- BaPd2Si2 (Cmcm): DFT (r2SCAN) volume 22.6 Å^3/atom
- orthorhombic SrNiRhAl5 (Imm2): DFT (r2SCAN) incompressibility 80 GPa
- orthorhombic ZnMnO(AsO4) (Pnma): r²SCAN+U bulk/shear modulus ratio 2.37, longitudinal sound velocity vL 4.85 km/s, transverse wave speed cT 2.52 km/s, mean sound velocity vm 2.82 km/s, Debye temperature θD 360 K, amorphous limit of the lattice thermal conductivity 1.0 W/(m K)
- film of Nb(110) [Im-3m] on GaF3(10-14) [R-3c]: r²SCAN+rVV10 shortest distance across the interface 2.10 Å, dipole potential step across the interface -2.83 eV